Calculated properties

We ran r2SCAN, from the optical spectrum on trigonal ScNb3S8 (scandium niobium sulfide) (space group P-3m1) and found that its intraband plasma frequency is 3.06 eV.
We ran PBE on cubic ordered CuI0.25Cl0.75 (space group P-43m) and found that its ΔH_f is -0.4 eV/atom.
We ran r2SCAN+U on triclinic Li5V4O9 (lithium vanadium oxide) (space group P1) (remark: the magnetic order is undecided) and found that its total magnetic moment per atom is 0.0 μB per atom.
When hexagonal BaFe2O4 (barium iron oxide) (space group P-62c) (transition: Néel) is calculated with r2SCAN+U fit to orders, the θ_CW (fit to energies of magnetic configurations) is -1456 K, the magnon bandwidth from energy mapping is 145 meV and the spin-wave velocity v_sw from exchange constants fitted to different magnetic orders is 46.7 km/s.
We ran r2SCAN on rhombohedral PdTe (palladium telluride) (space group R-3m) and found that its ρ(300 K) for 8 nm × 8 nm wire from r2SCAN is 27.6 μΩ cm.
We ran HSE06 on Ca2La2N3I (space group R-3m) and found that its total magnetic moment per atom is 0.0 μB per atom.
When EuH2 (space group Pnma) is calculated with r2SCAN+rVV10, the density is 6.51 g cm⁻³, the energy relative to the most stable decomposition products is -49 meV atom⁻¹ and the E_coh is 3.07 eV/atom.
We ran r2SCAN on cubic TaReCoGe (tantalum rhenium cobalt germanide) (space group F-43m) (nonmagnetic calculation) and found that its density is 14.58 g cm⁻³, its E_coh is 6.01 eV/atom and its electronic density of states at the Fermi level N(E_F) is 0.90 per eV per atom.
We ran r2SCAN+rVV10 on InGa2Se3 (space group P1) and found that its electron effective mass m* is 0.14 m_0.
When tetragonal CsHg2AsI2 (space group P-4m2) is calculated with r2SCAN+rVV10, the m_h* along the heaviest direction is 1.14 m_0, the VB1–VB2 splitting at the VBM is 0.49 eV, the minimum CB to CB+1 separation ΔE_min around the CBM is 1.64 eV, the minimum splitting between the top two valence bands near the VBM is 0.04 eV, the abs(E_c↑ − E_c↓) is 0.00 eV and the depth of the highest opposite-spin valence state below the valence band maximum is 0.00 eV.
When tetragonal YRu2P2 (yttrium ruthenium phosphide) (space group I4/mmm) (wavelength: 633, thickness: 10) is calculated with PBEsol, the lowest principal plasma energy is 3.78 eV, the power reflection coefficient at 633 nm is 49 %, the plasmonic FOM (−Re ε/Im ε) at 633 nm is 0.00, the perceptual lightness L* is 73, the CIELAB red–green component is 2 and the yellowness (b*) is 4.
We ran r2SCAN on trigonal LuBi(PO4)2 (space group P3_221) and found that its static dielectric constant ε_0 is 18.